[r²SCAN+rVV10] HfNiCuAl in P-3m1, trigonal: volume = 14 Å3/atom
[r²SCAN+rVV10] Bi2Te2S on HfS2: interlayer binding energy per unit area = 13.8 meV/Å^2, interlayer spacing = 3.50 Å, potential step due to the interface dipole = -0.0958 eV
[r2SCAN meta-GGA] ordered CaSe0.5S0.5 in R-3m, rhombohedral: upper limit of the phonon spectrum = 319 1/cm, maximum ωLO(Γ) = 318 1/cm, phonon band center = 175 1/cm, θD (from mean phonon frequency) = 336 K, largest phonon DOS gap = 0 1/cm, zero-point energy = 32.6 meV atom⁻¹
[PET-OMat-S (machine-learned potential)] Ti6RhCu in Cmmm, orthorhombic: volume = 16 Å3/atom
[r2SCAN meta-GGA] ZnReO3 in R-3, on the lattice of ZnMnO3: lowest zone-center optical phonon frequency (negative if imaginary) = 94.18 1/cm
[r2SCAN meta-GGA] Sc2HfTaC4 in P2/m, monoclinic: ε2 at 0.5 eV excluding the intraband (Drude) term = 38, ε2 at 0.75 eV excluding the intraband (Drude) term = 38, ε2 at 1 eV excluding the intraband (Drude) term = 25, ε2 at 1.25 eV excluding the intraband (Drude) term = 17, ε2 at 1.5 eV excluding the intraband (Drude) term = 14, ε2 at 2 eV excluding the intraband (Drude) term = 11
[r²SCAN+rVV10 shifted to the HSE06 gap] Ra2NpS4 in Pbam: calculated absorption onset energy minus bandgap = 0.12 eV, threshold energy for direct absorption of 10 per micrometer = 3.12 eV, 589 nm absorption coefficient due to k-conserving transitions = 0.00 per μm, maximum theoretical PV efficiency for a 0.5-micrometer-thick absorber (direct absorption only) = 10.7 %
[r2SCAN meta-GGA] TaW4Mo5 in P4/mmm: density of states at the Fermi level = 0.49 per eV per atom